Task: estimate the PET-MAD-S 1.6 (machine-learned potential) result for Hf2Zr3N5 (hafnium zirconium nitride) (R-3m, No. 166).
Answer: unit cell volume (hexagonal axes, 30 atoms) 358.8 Å³

Q: What does MS-PBEl give for the W-Rh compound WRh2 (Immm, No. 71)?
A: The unit cell volume (Z = 2) is 85.67 Å³.

Task: estimate the DFT (LDA) result for In5PAs4 (I-4, No. 82).
Answer: unit cell volume 538.7 Å³ and number of formula units Z 2

Q: What does DFT-r2SCAN give for LiLaSiO4 (Cc)?
A: The unit cell volume (28 atoms) is 347.8 Å³.

Task: estimate the DFT-PBE result for SnC5Si2 (P3m1, No. 156).
Answer: unit cell volume (Z = 1) 88.74 Å³

Task: estimate the DFT-r2SCAN result for In3B4 (P-1).
Answer: unit cell volume 1023 Å³ and number of formula units Z 9

Task: estimate the PET-OMat-S (machine-learned potential) result for Ca6AlGaO2 (calcium aluminum gallium oxide) (Fm-3m, No. 225).
Answer: unit cell volume 899.9 Å³ and number of atoms in the cell 40

Q: What does GFN1-xTB (tight binding) give for fcc palladium?
A: The unit cell volume (4 atoms) is 63.32 Å³.